* LaAuS₂ [P2₁/m, No. 11], +3.6% uniaxial strain along [100]: GGA-PBEsol (remark: without LO-TO splitting) highest zone-center phonon frequency 384 cm⁻¹
* HfO₃ [Cmcm, No. 63]: rev-vdW-DF2 (remark: doubtful) hole mass (harmonic mean over directions) 3.332 m_e
* ZnGeAs0.214P1.786 [I-42d], random alloy: HSE calculated band gap with spin-orbit coupling 1.82 eV, calculated least direct gap 1.99 eV, calculated gap bowing 0.19 eV
* face-centered cubic gold: AM05 elastic constant C33 191 GPa, elastic constant C44 37.2 GPa, elastic constant C66 37.2 GPa [experimental value: C44 = 42.2 GPa (fcc)]
* Pb5STe4 [R3m]: GGA-PBEsol formation energy -0.2 eV per atom
* Ti₂Mn₃Fe [R3̄m, No. 166], on the lattice of Sc2Mn3Fe: GGA-PBEsol net magnetic moment 0.5 μB per atom
* V₂O₄(SO₄) [Pnma, No. 62]: r²SCAN+rVV10 energy above hull 84 meV/atom, cohesive energy 5.25 eV/atom, density 2.98 g/cm³
* Rb₂Ba₆Sb₅HO [I4/mcm, No. 140], at 300 K: r²SCAN+rVV10 cubic forces at classical thermal displacements percent of harmonic 22, four phonon percent of heat carrying phonons scattering 11, tunnelling percent of conductivity 14
* Ti₃MoGe₂ [P3̄m1, No. 164]: vdW-DF-cx calculated band gap 0.0 eV
* Sr₂HoRuO₆ [P2₁/c, No. 14], at 600 K: r²SCAN frequency below which heat is carried (50%) 60 cm-1, frequency below which heat is carried (90%) 185 cm-1
* sodalite-type Sr₄Al₆O₁₂Se: r²SCAN shifted to the HSE06 gap onset of direct absorption at 10 per μm 5.31 eV, direct absorption at 589 nm 0.00 per μm, efficiency of an ideal solar cell 0.5 μm thick by direct absorption 0.0 %
* RbK₄Np₃O₁₂ [Im3̄m, No. 229]: r²SCAN formation energy -2.7 eV per atom